Crystal  Symmetry  Theory  Calculated smallest direct gap from G₀W₀, neglecting the electron–hole interaction [eV]
o-HfO2  Pca21, no. 29  G₀W₀@r2SCAN  6.79
SrB2Se4  I422, no. 97  derived from G₀W₀@r2SCAN  3.41